Within MN15, tetragonal LuZnSbO (space group No. 129) is found to have a calculated electronic band gap of 1.69 eV.
monoclinic C10H12BrNO3S (space group No. 4) was studied in r2SCAN+rVV10, where its density-of-states mass of conduction electrons equals 9.2 m_e, its conduction-band effective DOS at room temperature equals 7e+20 cm^-3, its energy of the next conduction band above the lowest one equals 0.00 eV, its m_h* equals 4.6 m_e, its DOS effective mass m*_DOS (holes) equals 6.9 m_e and its N_v at room temperature equals 4.5e+20 cm^-3.
Within r2SCAN+rVV10, rhombohedral FrAmTe2 (space group No. 166) is found to have an electronic density of states at the Fermi level N(E_F) of 0.76 per eV per atom.
rhombohedral FrK2Au3Bi2 (space group No. 166) was studied in r2SCAN+rVV10, where its density-of-states mass of conduction electrons equals 0.23 m_e, its conduction-band effective DOS at room temperature equals 2.7e+18 cm^-3, its energy of the next conduction band above the lowest one equals 0.77 eV, its m_h* equals 0.35 m_e, its DOS effective mass m*_DOS (holes) equals 1.9 m_e and its N_v at room temperature equals 6.7e+19 cm^-3.
Within r2SCAN+D3(BJ)-ATM, rhombohedral ScAsO3 (space group No. 160) is found to have a lowest zone-centre optic mode frequency (negative when imaginary) of 180.6 cm⁻¹, a one-third of the trace of the high-frequency dielectric tensor of 3.764, a n_∞ (orientational average) of 1.940 and a Δn (n_e − n_o) of -0.127.
Within r2SCAN meta-GGA, cubic ReFeRhGe (space group No. 216) (remark: doubtful) is found to have a lowest zone-centre optic mode frequency (negative when imaginary) of 134.9 cm⁻¹.
cubic Ca4MgAg (space group No. 216) was studied in r2SCAN meta-GGA, where its mean Bader atomic volume of calcium equals 21.5 Å3, its mean Bader atomic volume of magnesium equals 56.5 Å3 and its mean Bader atomic volume of silver equals 58.9 Å3.
Hf3PdPt2ZnIn2 (space group Amm2) was studied in r2SCAN meta-GGA, where its bulk modulus B equals 153 GPa.
Within r2SCAN meta-GGA, PuRh3B2 (space group P6/mmm) is found to have a number of electrons in occupied 2p states per B atom of 2.3 and a centroid of the occupied B 2p PDOS (E_F = 0) of -4.64 eV.
VCl3·6H2O (space group P21/c) was studied in r2SCAN+U+rVV10, where its V-site V_zz equals -6.47 ×10²¹ V/m², its vanadium electric field gradient (EFG) asymmetry parameter equals 0.88, its V NQCC (absolute value) equals 8.13 MHz and its highest zero-field quadrupole resonance frequency of the V nuclei equals 1.60 MHz.
In the lab, Ag2O (Pn-3m) shows a refractive index of 2.7. orthorhombic Ag2O (space group No. 62) was studied in mTASK, where its power reflection coefficient at 589 nm equals 27.88 %, its refractive index n (λ = 589 nm) equals 2.735, its 589 nm extinction coefficient equals 1.104, its refractive index n (λ = 193 nm) equals 1.470 and its 193 nm extinction coefficient equals 1.248.
monoclinic Hf4Cu2S (space group No. 12) was studied in r2SCAN meta-GGA, where its rigidity modulus equals 61.8 GPa, its E equals 162 GPa, its transverse contraction ratio equals 0.31, its density ρ equals 11.5 g/cm3, its bulk modulus B equals 140 GPa and its elastic anisotropy (universal index) equals 1.0.
Within vdW-DF3-opt2, tetragonal LaIn2Al2 (space group No. 139) is found to have a formation energy of -0.25 eV/atom.
orthorhombic SrMg4Ga2(100) (space group No. 65) (11.3 Å thick film) was studied in r2SCAN meta-GGA, where its work function equals 3.73 eV.
cubic YRhAgZn (space group No. 216) was studied in PBEsol+SOC (remark: doubtful: it includes the strain energy of another functional's geometry), where its formation energy equals -0.35 eV/atom.
Within r2SCAN meta-GGA, tetragonal Ca3LaGa4 (space group No. 123) is found to have a plasma energy of 4.94 eV, an RMS Fermi velocity of 6.67 ×10⁵ m/s, a product of resistivity and mean free path of 14.3 ×10⁻¹⁶ Ω m², a minimum plasma frequency of 4.84 eV, a maximum plasma energy ħω_p of 4.99 eV and a resistivity scaling figure of merit ρλ for the best axis of 13.9 ×10⁻¹⁶ Ω m².
Within r2SCAN with HSE06 band edges, the point defect Va_Zn in tetragonal ZnIn2SnP4 (space group No. 121) (remark: further charges may be stable) is found to have a transition level ε(2+/0) measured from the VBM of 0.50 eV, a transition level ε(2+/0) measured down from the CBM of 0.95 eV, a transition level ε(0/2-) measured from the VBM of 0.54 eV and a transition level ε(0/2-) measured down from the CBM of 0.92 eV.
Within DD-r2SCANH with spin-orbit coupling, hexagonal BaLa4Si3O13 (space group No. 173) is found to have a DD-r²SCANH direct–fundamental gap difference E_g,dir − E_g of 0.00 eV.
Holes in hexagonal Mg8ZnN6 (space group No. 193) was studied in r2SCAN + SOC, where its Seebeck coefficient (1e+18 cm⁻³ doping, 600 K) equals 754 μV K⁻¹, its Seebeck coefficient (1e+19 cm⁻³ doping, 600 K) equals 555 μV K⁻¹, its Seebeck coefficient (1e+20 cm⁻³ doping, 600 K) equals 357 μV K⁻¹ and its Seebeck coefficient (1e+21 cm⁻³ doping, 600 K) equals 160 μV K⁻¹.
Within r2SCAN meta-GGA, tetragonal Ru2TaGe (space group No. 139) is found to have a mean Bader atomic volume of ruthenium of 16.3 Å3, a mean Bader atomic volume of tantalum of 12.6 Å3 and a mean Bader atomic volume of germanium of 13.7 Å3.
In the lab, unstrained BeO (P63mc) shows a band gap of 10.6 eV. Within SCAN, wurtzite BeO (space group No. 186) (+1.5% (11-20) biaxial strain, out-of-plane dimension fixed) is found to have a calculated electronic band gap of 8.26 eV.
orthorhombic U2Fe3Si5 (space group No. 72) was studied in r2SCAN meta-GGA, where its bulk modulus B equals 128 GPa.
tetragonal V3Ir2Pt (space group No. 123) was studied in r2SCAN meta-GGA, where its unscreened Drude plasma energy equals 5.27 eV, its minimum unscreened ħω_p over polarizations equals 4.57 eV, its lowest bulk plasmon energy equals 12.53 eV, its percentage of solar radiation absorbed by an opaque slab equals 37 %, its visible light transmittance of a 10 nm film equals 11 % and its hyperbolic bandwidth equals 0.00 eV.
Within r2SCAN meta-GGA, tetragonal CaIr2SiAs (space group No. 129) is found to have an average Bader charge of Ca of 1.43 e, an average Bader charge of Ir of -1.27 e, an average Bader charge of Si of 1.10 e and an average Bader charge of As of 0.00 e.